Crystal & Symmetry & System & Method & Result & experimental value \\
\hline
monoclinic ordered LaI$_{2.5}$Br$_{0.5}$ & No. 6 & - & r²SCAN+rVV10 & calculated density 5.42 g/cm³; energy above the convex hull of competing phases 19 meV per atom; E$_{coh}$ 3.99 eV/atom & - \\
trigonal LaSeTeTl & No. 156 & - & r²SCAN & calculated density 6.36 g/cm³; energy above the convex hull of competing phases 50 meV per atom; E$_{coh}$ 4.17 eV/atom & - \\
YCuPb & P63mc & - & r²SCAN & calculated density 8.89 g/cm³; energy above the convex hull of competing phases 21 meV per atom; E$_{coh}$ 4.12 eV/atom; electronic density of states at the Fermi level N(E$_F$) 0.12 per eV per atom & - \\
tetragonal MnSb$_2$ & No. 140 & - & r²SCAN & calculated density 7.42 g/cm³; E$_{coh}$ 2.77 eV/atom; electronic density of states at the Fermi level N(E$_F$) 0.421 per eV per atom & - \\
fluorite-type Ga$_2$Pt & - & -3% biaxial strain in the (110) plane & GGA-PBEsol & calculated density 10.98 g/cm³; avg. NN distance r$_{NN}$ 2.525 Å; shortest Ga–neighbor distance in the first coordination shell 2.525 Å; distance from Ga to its farthest first-shell neighbor 2.566 Å; perpendicular strain ε$_⊥$ along the (110) normal 3.700 % & - \\
monoclinic NaO$_2$PbTl & No. 12 & - & r²SCAN+rVV10 & calculated density 8.38 g/cm³; energy above the convex hull of competing phases -8 meV per atom; E$_{coh}$ 3.66 eV/atom & - \\
anti-Th3P4-type Bi$_3$La$_4$ & - & - & r²SCAN & calculated density 8.05 g/cm³; energy above the convex hull of competing phases 23 meV per atom; E$_{coh}$ 4.34 eV/atom; electronic density of states at the Fermi level N(E$_F$) 0.59 per eV per atom & - \\
tetragonal Sb$_4$ThU & No. 99 & - & r²SCAN+rVV10 & calculated density 9.31 g/cm³; energy above the convex hull of competing phases -4 meV per atom; E$_{coh}$ 4.66 eV/atom; electronic density of states at the Fermi level N(E$_F$) 0.39 per eV per atom & - \\
monoclinic C$_2$N$_2$S$_3$Zr & No. 12 & - & r²SCAN+rVV10 & calculated density 2.23 g/cm³; E$_{coh}$ 5.42 eV/atom & - \\
rhombohedral Al$_3$N$_5$ZnZr & No. 160 & - & r²SCAN+rVV10 & calculated density 4.59 g/cm³; energy above the convex hull of competing phases 32 meV per atom; E$_{coh}$ 5.73 eV/atom & - \\
orthorhombic Ni$_4$O$_{13}$Pr$_6$ & No. 38 & - & r²SCAN+U & calculated density 7.03 g/cm³ & - \\
trigonal Cu$_2$GeS$_3$ & No. 144 & - & r²SCAN & calculated density 4.48 g/cm³; energy above the convex hull of competing phases 12 meV per atom; E$_{coh}$ 3.83 eV/atom & Cu2GeS3 (tetragonal): density = 4.45 g/cm³ \\
ZrGeAs & P4/nmm & - & r²SCAN+rVV10 & calculated density 7.05 g/cm³; energy above the convex hull of competing phases 52 meV per atom; E$_{coh}$ 5.22 eV/atom; electronic density of states at the Fermi level N(E$_F$) 0.30 per eV per atom & - \\
rhombohedral C$_6$Ca$_2$S & No. 166 & - & r²SCAN+rVV10 & calculated density 2.55 g/cm³; energy above the convex hull of competing phases 10 meV per atom & - \\
orthorhombic BaN$_4$Sr$_2$U & No. 42 & - & r²SCAN & calculated density 6.75 g/cm³; energy above the convex hull of competing phases 19 meV per atom; E$_{coh}$ 4.99 eV/atom & - \\
AuTe2Br & Cmcm & - & r²SCAN+rVV10 & calculated density 7.67 g/cm³; energy above the convex hull of competing phases 50 meV per atom; E$_{coh}$ 2.75 eV/atom & - \\
CuGaGe2N4 & I-4 & - & r²SCAN & calculated density 6.25 g/cm³; energy above the convex hull of competing phases 66 meV per atom; E$_{coh}$ 4.40 eV/atom & - \\
tetragonal AlRh$_2$Zn & No. 123 & - & GGA-PBEsol & calculated density 9.440 g/cm³; avg. NN distance r$_{NN}$ 2.573 Å; mean nearest-neighbour (NN) distance of zinc for a coordination number of 8 2.573 Å; mean nearest-neighbour (NN) distance of aluminum for a coordination number of 8 2.573 Å & - \\
cubic Ca$_2$CoH$_6$ & No. 225 & - & r²SCAN & calculated density 2.84 g/cm³; energy above the convex hull of competing phases -28 meV per atom; E$_{coh}$ 3.13 eV/atom; electronic density of states at the Fermi level N(E$_F$) 0.11 per eV per atom & - \\
tetragonal Be$_3$Cu$_2$Ru & No. 123 & - & r²SCAN & calculated density 7.07 g/cm³; energy above the convex hull of competing phases 119 meV per atom; E$_{coh}$ 4.39 eV/atom; electronic density of states at the Fermi level N(E$_F$) 0.44 per eV per atom & - \\
tetragonal NdSbTe$_3$Y & No. 129 & - & r²SCAN+rVV10 & calculated density 6.97 g/cm³; energy above the convex hull of competing phases 45 meV per atom; electronic density of states at the Fermi level N(E$_F$) 0.16 per eV per atom & - \\
tetragonal AsCu$_2$GeSr & No. 107 & - & r²SCAN & calculated density 6.50 g/cm³; energy above the convex hull of competing phases 43 meV per atom; E$_{coh}$ 3.79 eV/atom; electronic density of states at the Fermi level N(E$_F$) 0.24 per eV per atom & - \\
RaLuCuSe3 & P21/m & - & r²SCAN & calculated density 7.10 g/cm³; energy above the convex hull of competing phases 31 meV per atom; E$_{coh}$ 4.61 eV/atom & - \\
chalcopyrite AgFeSe$_2$ & - & - & r²SCAN & calculated density 5.56 g/cm³; E$_{coh}$ 3.47 eV/atom & - \\
SiO2 & Pm & - & GGA-PBE & calculated density 2.55 g/cm³; energy above the convex hull of competing phases 44 meV per atom; E$_{coh}$ 6.34 eV/atom & SiO2 (phase not stated): density = 2.65 g/cm³ (crystalline), cohesive energy = 1864.9 kJ/mol, or 6.4428 eV per atom (298 K) \\
ferroelectric NNaO$_2$ & - & - & r²SCAN & calculated density 2.21 g/cm³; energy above the convex hull of competing phases 29 meV per atom; E$_{coh}$ 3.82 eV/atom & density = 2.168 g/cm³ (body-centered orthorhombic) \\
tetragonal CuZn & No. 129 & - & r²SCAN & calculated density 8.54 g/cm³; energy above the convex hull of competing phases 42 meV per atom; electronic density of states at the Fermi level N(E$_F$) 0.24 per eV per atom & CuZn (zhanghengite, Pm-3m): density = 8.32 g/cm³ (calculated from X-ray cell) \\
monoclinic F$_5$K$_2$ & No. 12 & - & r²SCAN+rVV10 & calculated density 2.54 g/cm³; energy above the convex hull of competing phases 30 meV per atom; E$_{coh}$ 2.69 eV/atom & - \\
monoclinic NaS$_3$ & No. 15 & - & GGA-PBE & calculated density 1.68 g/cm³; energy above the convex hull of competing phases 24 meV per atom; E$_{coh}$ 2.98 eV/atom & - \\
tetragonal LaPt$_3$ & No. 141 & - & r²SCAN & calculated density 14.10 g/cm³; energy above the convex hull of competing phases -5 meV per atom; E$_{coh}$ 6.27 eV/atom; electronic density of states at the Fermi level N(E$_F$) 0.63 per eV per atom & - \\
BH3 & Pm-3m & - & GGA-PBEsol & calculated density 1.048 g/cm³; avg. NN distance r$_{NN}$ 1.399 Å; a-axis lattice constant 2.799 Å; average of the 6 shortest interatomic distances from the B site 1.399 Å & BH3 (phase not stated): density = 0.577 g/cm³ (90 K, solid) \\
tetragonal GdRu$_4$Si$_3$W & No. 129 & - & r²SCAN & calculated density 10.00 g/cm³; energy above the convex hull of competing phases 31 meV per atom; E$_{coh}$ 6.33 eV/atom; electronic density of states at the Fermi level N(E$_F$) 0.50 per eV per atom & - \\